DFT results

Pt$_{3}$RhLa$_{2}$Si$_{4}$ (No. 21), strontium-on-lanthanum substitution (Sr$_{La}$), 1-in-6 replacement / HSE / DOS within ~0.4 eV of E$_{F}$ 0.381 states/eV per atom
Zr$_{2}$Hf$_{3}$C$_{2}$N$_{3}$ (No. 12), tin-on-zirconium substitution (Sn$_{Zr}$), 1-in-6 replacement / optB88-vdW / DOS within ~0.4 eV of E$_{F}$ 0.244 states/eV per atom
In$_{4}$NAs$_{3}$ (No. 25) / HSE / DOS within ~0.4 eV of E$_{F}$ 0.027 states/eV per atom
Co$_{4}$LaB (No. 191), without spin polarization / TASK / DOS within ~0.4 eV of E$_{F}$ 1.365 states/eV per atom
GaAg$_{3}$Te$_{4}$ (No. 121) / optPBE-vdW / DOS within ~0.4 eV of E$_{F}$ 0.588 states/eV per atom
Bi$_{4}$CuNi$_{2}$ (No. 11), silver-on-copper substitution (Ag$_{Cu}$), 1-in-4 replacement / optPBE-vdW / DOS within ~0.4 eV of E$_{F}$ 0.404 states/eV per atom
Ta2MoN3 (P-6m2), As substituting for N (next to 6 Ta), 1 in 12 / GGA-PBEsol / DOS within ~0.4 eV of E$_{F}$ 0.333 states/eV per atom
Ba4Rh2AuZn (P-6m2), neutral Au vacancy, 32-atom cell / HSE / DOS within ~0.4 eV of E$_{F}$ 0.585 states/eV per atom
IrTi (No. 65) / vdW-DF / DOS within ~0.4 eV of E$_{F}$ 0.837 states/eV per atom
Ti$_{2}$Zr$_{3}$TaN$_{6}$ (No. 164) / DFT-LDA / DOS within ~0.4 eV of E$_{F}$ 0.392 states/eV per atom
Y$_{10}$PN (No. 10) / GGA-PBEsol / DOS within ~0.4 eV of E$_{F}$ 1.194 states/eV per atom
TiZrAs$_{2}$TeSe (No. 44) / r²SCAN / DOS within ~0.4 eV of E$_{F}$ 0.208 states/eV per atom / formation energy referenced to the Imm2 phases of ZrTiAs$_{2}$Te$_{2}$ and ZrTiAs$_{2}$Se$_{2}$ 28.41 meV/atom
nickel antimonide sulfide (No. 198), germanium-on-antimony substitution (Ge$_{Sb}$), 1-in-8 replacement / r²SCAN / DOS within ~0.4 eV of E$_{F}$ 0.451 states/eV per atom
VPd11 (Cmmm) / r²SCAN / DOS within ~0.4 eV of E$_{F}$ 1.119 states/eV per atom
Al$_{6}$Ag$_{5}$ (No. 12), cadmium-on-aluminum substitution (Cd$_{Al}$) (next to 2 Ag and 10 Al), 1-in-18 replacement / r2SCAN+SOC / DOS within ~0.4 eV of E$_{F}$ 0.289 states/eV per atom
W$_{4}$Si$_{3}$Ge$_{5}$ (No. 44), P = 15 GPa / GGA-PBEsol / DOS within ~0.4 eV of E$_{F}$ 0.188 states/eV per atom
NbW3Se6Te2 (P3m1), neutral Nb-on-Te antisite (site 1 of 2), 36-atom cell / MS-B86bl / DOS within ~0.4 eV of E$_{F}$ 0.352 states/eV per atom
Y5Mo2S12 (C2/m) / BEEF-vdW / DOS within ~0.4 eV of E$_{F}$ 0.335 states/eV per atom
Y$_{3}$AsSb$_{2}$ (No. 69) / HSE / DOS within ~0.4 eV of E$_{F}$ 0.084 states/eV per atom / isotropic shear modulus μ (Hill approximation) 44.17 GPa / VRH Young's modulus 109.0 GPa / Poisson's ratio (Hill) 0.234 / longitudinal sound velocity v$_{l}$ (polycrystalline) 4.685 km/s / aggregate shear-wave velocity V$_{S}$ 2.761 km/s
Ni$_{13}$Fe$_{3}$ (No. 187), gold-on-nickel substitution (Au$_{Ni}$) (next to 12 Ni), 1-in-39 replacement / GGA-PBEsol / DOS within ~0.4 eV of E$_{F}$ 1.008 states/eV per atom / spin polarisation in the vicinity of the Fermi level -55.89 % / total magnetization of the cell 48.24 Bohr magnetons / maximum atom-resolved spin moment 2.846 Bohr magnetons
SnNbTi$_{2}$ (No. 123) / r²SCAN / DOS within ~0.4 eV of E$_{F}$ 0.834 states/eV per atom
Ni$_{2}$PdCa (No. 166) / r²SCAN / DOS within ~0.4 eV of E$_{F}$ 0.705 states/eV per atom / spin polarisation in the vicinity of the Fermi level -51.26 % / maximum atom-resolved spin moment 0.553 Bohr magnetons
tantalum disilicide (No. 153), silver-on-tantalum substitution (Ag$_{Ta}$), 1-in-9 replacement / HSE / DOS within ~0.4 eV of E$_{F}$ 0.248 states/eV per atom
BaAu2GaGe (I-4m2), In substituting for Ga, 20% In / r²SCAN / DOS within ~0.4 eV of E$_{F}$ 0.454 states/eV per atom